First-principles data

tetragonal Hf2Te (space group P4/nmm) | r2SCAN+D3 | total magnetic moment: 0.00 μB/formula unit
rhombohedral La2FeCoO6 (space group R-3) | GGA-PBEsol | total magnetic moment: 5.00 μB/formula unit
cubic KRbMn2F6 (space group Fm-3m) | r²SCAN (remark: not the ground state) | total magnetic moment: 10.0 μB/formula unit
orthorhombic ZrAg20Au15 (space group Pmm2) | r²SCAN | total magnetic moment: 0.00 μB/formula unit
orthorhombic CaCu2Al5 (space group Immm) | r²SCAN | total magnetic moment: 0.00 μB/formula unit
Co3Ag (space group P-6m2) | GGA-PBE (remark: another spin order may be lower) | total magnetic moment: 4.83 μB/formula unit
tetragonal Cu6TiMoSe8 (space group P-42m) | r²SCAN | total magnetic moment: 0.00 μB/formula unit
hexagonal Mn3Sn (space group P6_3/mmc) | MS-PBEl (remark: other calculations of this phase find no net moment) | total magnetic moment: 5.27 μB/formula unit
orthorhombic V2MoO8 (space group Pmmn) | r²SCAN | total magnetic moment: 0.00 μB/formula unit
cubic Mn3PF12 (space group Im-3m) | PBE+U (remark: another spin order may be lower) | total magnetic moment: 14.00 μB/formula unit
cubic Sc2Ni (space group Fd-3m) | r²SCAN | total magnetic moment: 0.00 μB/formula unit
orthorhombic ScSeBr (space group Pmmn) | r2SCAN+rVV10 | total magnetic moment: 0.00 μB/formula unit